First-principles data

Formula; Symmetry; Case; Theory; Median mean free path of heat-carrying phonons [nm]; κ-weighted median phonon speed [km s⁻¹]; Median relaxation time of heat-carrying phonons [ps]
gadolinium molybdenum oxide (Gd₂MoO₆); I4₁/acd, #142; at 600 K; r2SCAN; 1.1; 2.4; 0.55
La₂O(CN₂)₂; C2/c, #15; at 600 K; r2SCAN; 14; 2.6; 4.8
ordered Cd₀.₅Zn₀.₅S; Pmc2₁, #26; at 300 K; r2SCAN; 160; 2.1; 69
CaB2S4; Pbcn; at 300 K; r2SCAN; 3.2; 2.5; 1.1